Calculated properties

According to DFT (r2SCAN), BiRhTeO6 in P-31c has a unit-cell volume (Z = 2) of 236.5 Å³ and a volume per atom of 13.14 Å³. At the revPBE+D3 level, antifluorite Na$_{2}$O shows a conventional cell volume of 177.8 Å³ and a number of formula units Z of 4. According to rev-vdW-DF2, rock-salt TaC in Fm-3m has a unit cell volume (Z = 4) of 88.00 Å³. According to BEEF-vdW, Zr$_{2}$C in P$\bar{3}$m1, no. 164 has a unit cell volume (Z = 1) of 52.08 Å³.